First-principles data

silver scandium aluminum oxide Ag2ScAlO4 (space group P2/m) by r2SCAN → shear modulus 49 GPa, Young's modulus 134 GPa
rubidium manganese telluride Rb2MnTe2 (space group Ibam) by r2SCAN+rVV10 → shear modulus 7.2 GPa, Young's modulus 19.2 GPa, Poisson ratio 0.34, density 4.12 g/cm³, hydrostatic bulk modulus 19.4 GPa, universal anisotropy index 1.9
intermetallic Ba2MgAl (space group Cmcm) by r2SCAN → shear modulus 13.8 GPa, Young's modulus 34.3 GPa, Poisson ratio 0.24, density 3.66 g/cm³, hydrostatic bulk modulus 22.2 GPa, universal anisotropy index 0.70
Cs2UO2(NO3)4 (space group P21/c) by r2SCAN+rVV10 → shear modulus 11 GPa, Young's modulus 28 GPa
intermetallic Sc2OsPb (space group P4/mmm) by r2SCAN → shear modulus 38 GPa, Young's modulus 101 GPa
ScSnS2Br (space group Pnma) by r2SCAN+rVV10 → shear modulus 21 GPa, Young's modulus 53 GPa
PbHg2S2I2 (space group P4/mbm) by r2SCAN+rVV10 → shear modulus 12.7 GPa, Young's modulus 33.9 GPa, Poisson ratio 0.33, density 7.25 g/cm³, hydrostatic bulk modulus 33.3 GPa, universal anisotropy index 0.57; vs expt.: PbHg2S2I2 (tetragonal): density 7.349 g/cm³ (X-ray density)
Y2ZrNiCu2Al3 (space group Amm2) by r2SCAN → shear modulus 45.9 GPa, Young's modulus 120 GPa, Poisson ratio 0.30, density 5.52 g/cm³, hydrostatic bulk modulus 101 GPa, universal anisotropy index 1.7
dysprosium iron carbide Dy2Fe17C3 (space group R-3m) by r2SCAN → shear modulus 82.2 GPa, Young's modulus 210 GPa, Poisson ratio 0.27, density 7.95 g/cm³, hydrostatic bulk modulus 154 GPa, universal anisotropy index 0.05
Rb6CuZnNb3Te12 (space group P-1) by r2SCAN+rVV10 → shear modulus 6 GPa, Young's modulus 15 GPa
sodium lutetium sulfide (space group R-3m) by r2SCAN → shear modulus 36.6 GPa, Young's modulus 89.0 GPa, Poisson ratio 0.22, density 5.04 g/cm³, hydrostatic bulk modulus 51.2 GPa, universal anisotropy index 0.39
intermetallic ZrFe6Ga6 (space group Immm) by r2SCAN → shear modulus 77.8 GPa, Young's modulus 196 GPa, Poisson ratio 0.26, density 7.75 g/cm³, hydrostatic bulk modulus 137 GPa, universal anisotropy index 0.36
Ga2TeSeS (space group Cc) by r2SCAN+rVV10 → shear modulus 18.4 GPa, Young's modulus 46.3 GPa, Poisson ratio 0.26, density 4.74 g/cm³, hydrostatic bulk modulus 29.4 GPa, universal anisotropy index 0.89
Ca5Ge3O (space group I4/mcm) by r2SCAN → shear modulus 32.1 GPa, Young's modulus 76.6 GPa, Poisson ratio 0.19, density 3.28 g/cm³, hydrostatic bulk modulus 41.5 GPa, universal anisotropy index 0.10
ZnIrTaO6 (space group P42nm) by r2SCAN → shear modulus 87.9 GPa, Young's modulus 232 GPa, Poisson ratio 0.32, density 8.87 g/cm³, hydrostatic bulk modulus 211 GPa, universal anisotropy index 1.3
cesium gold chloride Cs4AuCl (space group P2/m) by r2SCAN+rVV10 → shear modulus 1 GPa, Young's modulus 3 GPa
BaCu2Al (space group P63/mmc) by r2SCAN → shear modulus 22.3 GPa, Young's modulus 58.7 GPa, Poisson ratio 0.32, density 5.26 g/cm³, hydrostatic bulk modulus 52.5 GPa, universal anisotropy index 4.1
Y4AlN3 (space group P63/mmc) by r2SCAN → shear modulus 82.6 GPa, Young's modulus 202 GPa, Poisson ratio 0.22, density 5.05 g/cm³, hydrostatic bulk modulus 120 GPa, universal anisotropy index 0.01
LaCu2SiP (space group I4mm) by r2SCAN → shear modulus 67.3 GPa, Young's modulus 168 GPa, Poisson ratio 0.24, density 6.45 g/cm³, hydrostatic bulk modulus 109 GPa, universal anisotropy index 0.12
lanthanum ruthenium phosphide La2Ru12P7 (space group P-6) by r2SCAN → shear modulus 106 GPa, Young's modulus 275 GPa, Poisson ratio 0.30, density 9.24 g/cm³, hydrostatic bulk modulus 225 GPa, universal anisotropy index 0.23
La3AlC (space group Pm-3m) by r2SCAN → shear modulus 37.1 GPa, Young's modulus 91.7 GPa, Poisson ratio 0.24, density 5.32 g/cm³, hydrostatic bulk modulus 58.0 GPa, universal anisotropy index 0.01
cobalt rhodium arsenide CoRhAs2 (space group P2_1/m) by r2SCAN → shear modulus 78.2 GPa, Young's modulus 202 GPa, Poisson ratio 0.29, density 8.93 g/cm³, hydrostatic bulk modulus 162 GPa, universal anisotropy index 0.17
LaCu3Pd4O12 (space group Im-3) by r2SCAN → shear modulus 60.6 GPa, Young's modulus 166 GPa, Poisson ratio 0.37, density 7.35 g/cm³, hydrostatic bulk modulus 208 GPa, universal anisotropy index 0.02
Y3SbO3 (space group C2/m) by r2SCAN → shear modulus 48.8 GPa, Young's modulus 127 GPa, Poisson ratio 0.30, density 5.59 g/cm³, hydrostatic bulk modulus 106 GPa, universal anisotropy index 0.11